Computed values

- V2Te3 [P-31c]: PBEsol cell volume V (20 atoms) 459.1 Å³
- DyFe2O6 [P-31m]: CHGNet 0.3.0 (machine-learned potential) cell volume V 107.0 Å³, number of atoms in the cell 9
- Rb2AgGaF6 [Fm-3m]: r2SCAN cell volume V (Z = 4) 636.8 Å³, volume per atom 15.92 Å³
- InGa3N3As [P3m1]: LDA cell volume V (8 atoms) 116.1 Å³, volume per atom 14.51 Å³
- InGaS2 [I222]: SevenNet-l3i5 (machine-learned potential) cell volume V (16 atoms) 382.5 Å³
- AgCu2IrCl8 [P-1]: r2SCAN cell volume V (12 atoms) 273.6 Å³
- PtZrSe4 [P-3m1]: r²SCAN+rVV10 cell volume V 141.1 Å³, number of atoms in the cell 6
- Ag2SiO3 [P212121]: r²SCAN+rVV10 cell volume V 317.0 Å³, number of formula units Z 4, volume per atom 13.21 Å³
- fluorite-type CuAl2: PET-OMAD-S (machine-learned potential) cell volume V 188.0 Å³, number of formula units Z 4
- InGa3N4 [P-43m]: PET-OMat-S+D3(BJ) (machine-learned potential) cell volume V 99.99 Å³, number of atoms in the cell 8
- SrAu2O4 [I4_1/a]: r2SCAN cell volume V 393.4 Å³, number of formula units Z 4
- Mg2Hg2ZnSe5 [I-4m2]: PBEsol cell volume V 529.7 Å³, number of formula units Z 2